First-principles data

When La4N2O (R-3m) is calculated with MACE-MPA-0 (machine-learned potential), the cell volume V (hexagonal axes) is 440.4 Å³ and the number of formula units Z is 3.